DFT results

N12-SX run on MgZrRhZn in F-43m finished: electronic DOS in a window of about ±0.2 eV centered on the Fermi energy = 0.502 states/eV per atom, ⟨vF⟩ = 5.685 10⁵ m/s